When a NbP (103) (I41md)/W (110) (Im-3m) stack is calculated with r2SCAN+rVV10, the work of separation is 4.49 J/m², the shortest distance across is 2.37 Å and the contact potential is 0.02 eV.